Computed values

Sr2P2Se6 (space group P21/c) was studied in r²SCAN+rVV10, where its unit cell volume (Z = 2) equals 533.6 Å³.
Within r2SCAN, PdAl2 (space group Fm-3m) is found to have a unit cell volume (12 atoms) of 205.4 Å³.
ordered Sn0.5Ge0.5S (space group Pmn21) was studied in vdW-DF-C09, where its unit cell volume equals 175.4 Å³ and its number of atoms in the cell equals 8.
Within r2SCAN, Ba7Cu3H17 (space group P31c) is found to have a unit cell volume (Z = 2) of 894.2 Å³.
Within PBEsol, TaRhAuZn (space group I-4m2) is found to have a unit cell volume (Z = 2) of 121.0 Å³.
ScGaIn2N4 (space group Pm) was studied in optB88-vdW, where its unit cell volume equals 117.4 Å³ and its number of formula units Z equals 1.
Within r2SCAN, Fe2RhAu2 (space group I4/mmm) is found to have a unit cell volume of 149.6 Å³ and a number of formula units Z of 2.
Within PBEsol, K3Ag3Sb2 (space group R-3m) is found to have a unit cell volume (hexagonal axes) of 717.0 Å³ and a number of formula units Z of 3.
Ba8Pb3Bi4PtO24 (space group R-3) was studied in r²SCAN+rVV10, where its unit cell volume (hexagonal axes) equals 1879 Å³ and its number of atoms in the cell equals 120.
Ba2CaY2C3 (space group P63/mmc) was studied in r2SCAN, where its unit cell volume (16 atoms) equals 438.6 Å³.
W2Ta2Se7Te (space group P3m1) was studied in rev-vdW-DF2, where its unit cell volume equals 262.6 Å³, its number of formula units Z equals 1 and its volume per atom equals 21.88 Å³.
Within HSE06, Zn3TeS2 (space group Cmc21) is found to have a unit cell volume of 543.6 Å³ and a number of atoms in the cell of 24.
Within PBEsol, Hg3ZnSeTe3 (space group Pmm2) is found to have a unit cell volume (8 atoms) of 251.4 Å³.
Zr2Fe (space group I4/mcm) was studied in PBE, where its unit cell volume (Z = 4) equals 224.3 Å³.
palladium selenite (PdSeO3) (space group P21/m) was studied in vdW-DF-cx, where its unit cell volume equals 149.9 Å³ and its number of formula units Z equals 2.
Within r²SCAN+rVV10, lead chlorobromide (PbBrCl) (space group Pnma) is found to have a unit cell volume of 325.4 Å³, a number of atoms in the cell of 12 and a volume per atom of 27.12 Å³.
Within r2SCAN, CsSr(N3)3 (space group C2/c) is found to have a unit cell volume of 730.8 Å³ and a number of formula units Z of 4.
Within SevenNet-0 (machine-learned potential), Zr3Au4 (space group R-3) is found to have a unit cell volume (hexagonal axes) of 841.9 Å³ and a number of formula units Z of 6.
Within r2SCAN, Y3Mn2C6 (space group P63/m) is found to have a unit cell volume (Z = 2) of 283.6 Å³.
Within r2SCAN, Ca4ZnPb2 (space group R-3m) is found to have a unit cell volume (hexagonal axes, 21 atoms) of 659.0 Å³.
Within PET-OMat-S (machine-learned potential), ordered In0.25Al0.75P (space group Pmm2) is found to have a unit cell volume of 176.8 Å³ and a number of atoms in the cell of 8.
RbPt2Se3 (space group R-3m) was studied in r²SCAN+rVV10, where its unit cell volume (hexagonal axes, Z = 6) equals 944.3 Å³ and its volume per atom equals 26.23 Å³.
Ti3Co6Ni2Pt (space group C2/m) was studied in PBEsol, where its unit cell volume (Z = 2) equals 279.1 Å³.
Cs2GeCl4Br2 (space group I4/mmm) was studied in MS-PBEl, where its unit cell volume (Z = 2) equals 667.3 Å³.
Within r²SCAN+rVV10, rock-salt hafnium mononitride (space group Fm-3m) is found to have a unit cell volume (Z = 4) of 91.42 Å³.
Rh2CuAl3 (space group Cmmm) was studied in r²SCAN-L, where its unit cell volume (Z = 2) equals 159.6 Å³ and its volume per atom equals 13.30 Å³.
Within PBEsol, V3MnAl2C2 (space group P3m1) is found to have a unit cell volume of 92.42 Å³ and a number of atoms in the cell of 8.
Within CAM-B3LYP, Li4Co7O16 (space group P21) is found to have a unit cell volume of 513.2 Å³ and a number of atoms in the cell of 54.
PbRuO3 (space group Imma) was studied in PBEsol, where its unit cell volume equals 241.4 Å³, its number of atoms in the cell equals 20 and its volume per atom equals 12.07 Å³.
Within rVV10, ordered GaBr0.5Cl0.5 (space group Amm2) is found to have a unit cell volume (8 atoms) of 224.2 Å³.
Ni2SnSb (space group P-6m2) was studied in r2SCAN, where its unit cell volume equals 67.96 Å³, its number of atoms in the cell equals 4 and its volume per atom equals 16.99 Å³.
ScGaAl2N4 (space group P3m1) was studied in PET-MAD-S 1.6 (machine-learned potential), where its unit cell volume equals 92.96 Å³ and its number of formula units Z equals 1.